First-principles data

Task: estimate the HSE06 result for a free-standing 2D crystal of CoAlCl6.
Answer: IP 8.6 eV

Q: What does HSE06 give for a (010) slab of Gd2Ti2O7 (C2/m) (Gd termination above 2 O, from the bulk band edges)?
A: The surface IP is 6.4 eV.

Q: What does r2SCAN give for a (11-1) slab of RbSm(CO3)2 (C2/c) (SmCO3 termination above O, from the bulk band edges) (remark: 4f levels left out)?
A: The surface IP is 6.0 eV.

Q: What does HSE06 give for the (001) surface of Eu2GeB2O8 (Pbcn) (ending in B over half a plane of Ge, 2 O and O, from the bulk band edges)?
A: The surface IP is 8.9 eV.

Q: What does r2SCAN+rVV10 give for a (111) slab of beta-Mg2Si?
A: The surface IP is 3.4 eV.

Q: What does HSE06 give for the (100) surface of NaLiZnO2 (C2/m) (21.1 Å film)?
A: The surface IP is 5.0 eV.

Q: What does r2SCAN give for a (010) slab of NaNb6O15F (Amm2) (Nb2O3 termination above O, from the bulk band edges)?
A: The surface IP is 8.0 eV.

Task: estimate the HSE06 result for the (100) surface of MgAs2 (I4122) (ending in 2 As over As, from the bulk band edges).
Answer: surface IP 5.9 eV

Q: What does r2SCAN give for a (0001) slab of MgRhF6 (R-3) (3 F termination above Rh, from the bulk band edges)?
A: The surface IP is 9.1 eV.

Q: What does TASK give for a (11-20) slab of RaO (P6_3/mmc) (thickness t = 11.6 Å)?
A: The surface IP is 1.4 eV.

Q: What does PBEsol give for a free-standing 2D crystal of ScGeBiTe4 (in-plane strain: +1.5%, biaxial) (remark: doubtful)?
A: The IP is 5.8 eV.

Q: What does r2SCAN+rVV10 give for the (0001) surface of ScGeTe3 (R-3)?
A: The surface IP is 5.6 eV.